Simulation summary

TaWV2C4 (tantalum tungsten vanadium carbide) (space group C2/m) (in the ZrWV2C4 lattice) was studied in DFT-LDA (remark: doubtful: the average over energy may be far from the value at the Fermi level itself, and can even change the other way), where its electronic density of states near the Fermi level (within about 0.2 eV) equals 0.466 states/eV per atom.
Within r2SCAN meta-GGA, intermetallic Ca3Mg2Pd3 (space group P63/mcm) is found to have a C_abs/V of a small sphere in water (400–700 nm) of 37 μm²/μm³ and a C_abs/V of a small sphere in water (700–1350 nm) of 3.9 μm²/μm³.
Within rVV10, Cu2CrS4 (copper chromium sulfide) (space group P-42m) ((001) plane strained biaxially by +2%, remaining dimensions unchanged) is found to have a lowest zone-centre optic mode frequency (negative when imaginary) of 89.08 cm⁻¹.
ThCr2Si2-type SrPd2Sb2 was studied in r2SCAN meta-GGA, where its real relative permittivity (n² − k²) at 633 nm equals -0.68 and its optical dielectric constant (imaginary part, 633 nm) equals 12.
Within r²SCAN+U, Na2CoGeO4 (space group Pmn21) is found to have a maximum phonon frequency of 798 cm⁻¹, a highest LO phonon frequency at Γ of 795 cm⁻¹, an average phonon frequency of 340 cm⁻¹, a first-moment Debye temperature of 652 K, a width of the widest forbidden frequency range between phonon bands of 121 cm⁻¹ and a zero-point energy of 63.2 meV atom⁻¹.
ScGaAl2N4 (scandium gallium aluminum nitride) (space group P4mm) (at a pressure of 2 GPa) was studied in MS0, where its average volume per atom equals 9.4 A^3/atom.
Within r2SCAN meta-GGA, intermetallic MnNi3Al2 (space group P4/mmm) (remark: the magnetic order is undecided) is found to have a maximum local magnetic moment of 3.74 μ_B, a μ_0M of 0.00 T, a magnitude of the spin polarization at the Fermi level of 0.00 % and an energetic preference for ferromagnetism over the lowest-lying alternative ordering of -2 meV per magnetic atom.
Pd5InP (palladium indium phosphide) (space group P4/mmm) was studied in r2SCAN meta-GGA, where its closest Pd–P contact distance equals 2.42 Å and its closest Pd–In contact distance equals 2.79 Å.
Within r²SCAN + spin-orbit coupling, holes in Bi3InS6 (bismuth indium sulfide) (space group R3m) (remark: The undoped crystal's own electrons and holes change the coefficient by 10 μV/K or more up to 10¹⁸ per cm³ at 600 K and up to 10¹⁹ at 900 K, and the second set's often at heavier doping and lower temperature too. Those values, of which some even have their sign reversed, hang on the gap, and on giving electrons and holes the same relaxation time. r2SCAN usually makes a gap too narrow. HSE06 gives these bands a gap of 0.81 eV) is found to have a Seebeck coefficient (1e+18 cm⁻³ doping, 300 K) of 469 uV/K, a Seebeck coefficient (1e+19 cm⁻³ doping, 300 K) of 274 uV/K, a Seebeck coefficient (1e+20 cm⁻³ doping, 300 K) of 100 uV/K and a Seebeck coefficient (1e+21 cm⁻³ doping, 300 K) of 72 uV/K.
Within SG4, Cd substituting for Cu in Ti2CoCu (space group Fm-3m) (1 in 8) is found to have an electronic density of states near the Fermi level (within about 0.4 eV) of 1.212 states/eV per atom.
Within r²SCAN+rVV10, the (0001) surface of As2Se3 (space group P-3m1) (ending in Se over As) is found to have an E_surf of 0.17 J/m2.
Within PET-OMat-S (machine-learned potential), In6GaN7 (indium gallium nitride) (space group R3) (under uniaxial strain of +2.4% in the [1-100] direction) is found to have an average volume per atom of 15.6 A^3/atom.
Rb3HfF7 (rubidium hafnium fluoride) (space group Cm) was studied in r2SCAN meta-GGA, where its hole effective mass along b equals 24 m_e and its m_h at 9° to [100] equals 25 m_e.
Within r²SCAN+U shifted to the HSE06 gap, BaCeO2I (space group Cmcm) is found to have a refractive index for 589 nm light polarised parallel to the a-axis of 2.01, a refractive index n_b at 589 nm of 1.94 and a refractive index along the c axis at 589 nm of 2.03.
A Ca-on-Al antisite defect in brownmillerite dicalcium aluminate (Wyck. 4a, frac. coords. 0 0 0.49) was studied in HSE06 hybrid DFT (remark: further charges may be stable), where its (−1/0) level relative to the valence band maximum equals 0.61 eV and its (−1/0) level's depth below the conduction band minimum equals 4.74 eV.
W replacing Nb in intermetallic SrNbIr2Al (space group I-4m2) (1 out of 5) was studied in r2SCAN meta-GGA, where its electronic density of states near the Fermi level (within about 0.4 eV) equals 0.764 states/eV per atom.
Within r2SCAN meta-GGA, intermetallic NbPd2Pt3 (space group P21/m) is found to have a bandgap calculated with spin–orbit coupling (SOC) of 0.00 eV.
GdBiO4 (gadolinium bismuth oxide) (space group P21/c) was studied in r2SCAN meta-GGA, where its average phonon frequency of the Gd atoms equals 129 cm⁻¹, its average phonon frequency of the Bi atoms equals 156 cm⁻¹ and its average phonon frequency of the O atoms equals 397 cm⁻¹.
Within r²SCAN+rVV10, HgIn5Br6 (space group C2/m) is found to have a total magnetic moment per atom of 0.00 μB/atom.
LaAg3 (space group Cmcm) was studied in r2SCAN meta-GGA, where its real relative permittivity (n² − k²) at 633 nm equals -8.7 and its optical dielectric constant (imaginary part, 633 nm) equals 13.
Within r2SCAN meta-GGA, intermetallic LaY2Pd (space group Cmcm) is found to have an E_f of -0.44 eV/atom.
Within MACE-MPA-0 (machine-learned potential), Na2ScAsS4 (space group P2/m) is found to have a lowest zone-centre optic mode frequency (negative when imaginary) of -82.18 cm⁻¹.
trivanadium heptoxide (space group I4/mmm) was studied in r2SCAN meta-GGA, where its E_f equals -2.53 eV/atom. As measured, V3O7 (C2/c) has a formation enthalpy of -2327.9 kJ/mol (298 K).
Within DFT (PBEsol), HgBiSb (mercury bismuth antimonide) (space group C2/m) is found to have a lattice constant a of 6.249 Å, a unit-cell edge length b of 6.249 Å, a cell length c of 9.074 Å, a density ρ of 9.960 g/cm³, an avg. NN distance r_NN of 2.960 Å and a lattice angle β of the conventional cell of 90.48 °.